First-principles data

HSE06 gives S on Zn's site in AgZnPS4 (Pna21) a (0/+) donor level above the valence band of 0.21 eV, a (0/+) donor level below the conduction band of 3.19 eV, a (-/0) acceptor level above the valence band of 1.77 eV, a (-/0) acceptor level below the conduction band of 1.62 eV, a (2-/-) double acceptor level above the valence band of 2.03 eV and a (2-/-) double acceptor level below the conduction band of 1.36 eV.